First-principles data

1. lanthanum oxytelluride (I4/mmm), neutral V_La center, La-rich: r²SCAN formation energy without structural relaxation 11.68 eV, total magnetic moment change ΔM 3 μ_B
2. chalcopyrite BeSiAs₂, neutral V_As center, As-rich: r²SCAN formation energy without structural relaxation 3.96 eV, total magnetic moment change ΔM 1 μ_B
3. C₁₀H₁₄Cl₄CoN₄ (C2/c), neutral V_Co center, Co-rich: r2SCAN+rVV10 formation energy without structural relaxation 4.31 eV, total magnetic moment change ΔM -3 μ_B
4. ZnCd₂Se₂S (Cmc2₁), neutral V_Se center, Se-rich: r2SCAN+rVV10 formation energy without structural relaxation 4.05 eV, total magnetic moment change ΔM 0.0 μ_B
5. 6H-barium ruthenium trioxide (P6₃/mmc), neutral V_O center, site 6h at 0.51 0.03 0.25, O-rich: r²SCAN formation energy without structural relaxation 3.77 eV, total magnetic moment change ΔM 0.0 μ_B
6. Hf3Te2 (I4/mmm), neutral Te vacancy, Te-rich: r2SCAN+rVV10 formation energy without structural relaxation 3.46 eV
7. BaSr2MgSi2O8 (P-3m1), neutral Ba vacancy, Ba-rich: r²SCAN formation energy without structural relaxation 11.36 eV
8. Zn₄LaCa₂Si₄ (Immm), neutral V_Si center, site 4i at 0 0 0.31, Si-rich: r²SCAN formation energy without structural relaxation 1.60 eV
9. InTlFr₂F₆ (Fm3̄m), neutral V_In center, In-rich: r²SCAN formation energy without structural relaxation 12.95 eV, total magnetic moment change ΔM 1 μ_B
10. Ga₃PdSr (Cmcm), neutral V_Sr center, Sr-rich: r²SCAN formation energy without structural relaxation 3.75 eV, total magnetic moment change ΔM 0.0 μ_B
11. RuGd₂O₆ (C2/c), neutral V_Ru center, Ru-rich: r²SCAN formation energy without structural relaxation 12.06 eV, total magnetic moment change ΔM 2 μ_B
12. gadolinium orthoaluminate perovskite, neutral V_O center, site 4c at 0.48 0.25 0.57, O-rich: r²SCAN formation energy without structural relaxation 6.97 eV, total magnetic moment change ΔM 0.0 μ_B
13. TaCu₃Se₃S (R3m), neutral V_Ta center, Ta-rich: r²SCAN formation energy without structural relaxation 6.39 eV, total magnetic moment change ΔM 1 μ_B
14. WGd₂O₆ (P2₁2₁2₁), neutral V_W center, W-rich: r²SCAN formation energy without structural relaxation 18.82 eV, total magnetic moment change ΔM 2 μ_B
15. pyrite-type iron diselenide, neutral V_Se center, Se-rich: r²SCAN formation energy without structural relaxation 3.16 eV, total magnetic moment change ΔM 4 μ_B
16. Zn₄Te₃Se (P4̄3m), neutral V_Te center, Te-rich: r2SCAN+rVV10 formation energy without structural relaxation 4.38 eV, total magnetic moment change ΔM 0.0 μ_B
17. AlZnScY (F4̄3m), neutral V_Sc center, Sc-rich: r²SCAN formation energy without structural relaxation 2.32 eV
18. RuGd₃O₇ (Cmc2₁), neutral V_Ru center, Ru-rich: r²SCAN formation energy without structural relaxation 11.08 eV, total magnetic moment change ΔM 0.0 μ_B
19. AuMgCa₄ (F4̄3m), neutral V_Ca center, site 24f at 0.31 0 0, Ca-rich: r²SCAN formation energy without structural relaxation 1.30 eV
20. B-Nb2O5 (C2/c), neutral O vacancy, site 8f at 0.11 0.45 0.97, O-rich: r²SCAN formation energy without structural relaxation 6.09 eV
21. VNb₃S₆ (P6₃22), neutral Vac_Nb center, site 2a at 0 0 0, Nb-rich: r²SCAN formation energy without structural relaxation 5.35 eV
22. Ge₁₁Si₁₈As₃ (P1), neutral V_Si center, site 1a at 0.39 0.45 0.18, Si-rich: r²SCAN (remark: ends as As on Si's site beside a vacancy of As) formation energy without structural relaxation 2.36 eV
23. KSbO3-type Ir₃La₃O₁₁, neutral V_O center, site 8e at 0.14 0.14 0.14, O-rich: r²SCAN formation energy without structural relaxation 4.53 eV
24. PtCaAs (I4₁md), neutral V_Pt center, site 4a at 0 0 0.53, Pt-rich: r²SCAN formation energy without structural relaxation 1.31 eV, total magnetic moment change ΔM 0.0 μ_B